DFT results

CH₈BN (Pnma) was studied in r2SCAN+rVV10, where its hull distance equals 132 meV per atom, its crystal binding energy relative to isolated atoms equals 3.65 eV per atom and its D_calc equals 0.89 g/cm^3. A nitrogen vacancy defect (VN) in alpha-Si₃N₄ (Wyck. 2a, frac. coords. 0 0 0.29) was studied in DD-RSH-CAM, where its free-to-bound emission linewidth at room temperature (hole capture in charge state -1) equals 0.72 eV. MnS₃O₉ (Cc) was studied in r2SCAN+U, where its elastic modulus c11 equals 60.7 GPa, its elastic modulus c12 equals 14.3 GPa, its elastic modulus c13 equals 18.9 GPa, its elastic modulus c22 equals 26.1 GPa, its elastic modulus c23 equals 14.1 GPa and its elastic modulus c33 equals 15.6 GPa. Within r2SCAN with HSE06 band edges, Sb on Ge's site in Dy3AgGeS7 (P63) (remark: 4f levels left out) is found to have a (+1/0) CTL above the VBM of 1.67 eV, a donor ionization energy (+1/0) of 1.26 eV, an acceptor ionization energy (0/−1) of 1.81 eV and a (0/−1) CTL below the CBM of 1.11 eV. ScZr2Ga2 (P4/mbm) was studied in r2SCAN meta-GGA, where its bulk modulus K equals 106 GPa. In the lab, Sn2P2S6 (ferroelectric, Pc) shows a static permittivity of 230 (single crystal, along x-axis, 298 K, eps11, at 1 kHz, nominally pure yellow crystal). Within r2SCAN meta-GGA, paraelectric Sn₂P₂S₆ is found to have a static dielectric constant κ of 32.3. Within r2SCAN meta-GGA, Ga₃NAs₂ (P3m1) is found to have a min. optical phonon freq. at Γ (imag. as negative) of 43.38 cm-1. Within HSE06 hybrid DFT, TaNbSn4 (I422) (+1.5% biaxial strain in the (110) plane) is found to have a density of states N(E) averaged over approximately E_F ± 0.2 eV of 0.485 states/eV per atom, an energy difference ΔE with respect to the unstrained lattice of 6.968 meV per atom and a ⟨σ_∥⟩ (tension positive) of 3.264 GPa. A (1 0 0)-oriented surface of Ca₇Ni₄Sn₁₃ (P4/m) (half a layer of Ca termination above Sn) was studied in r2SCAN meta-GGA, where its surface formation energy equals 0.82 J m-2. Fe₆GaGe (P4/mmm) was studied in DFT (PBEsol), where its a-axis resistivity at room temperature equals 17 uOhm cm and its resistivity parallel to c at room temperature equals 19 uOhm cm. Within r2SCAN meta-GGA, Sr2Cu2Ga3 (C2/m) is found to have an ε_2^inter(3 eV) of 6.5 and an ε_2^inter(5 eV) of 4.7. NdSbO₄ (P2₁/c) was studied in r2SCAN meta-GGA (remark: 4f moments left out), where its magnetic moment per atom equals 0.00 μB/atom.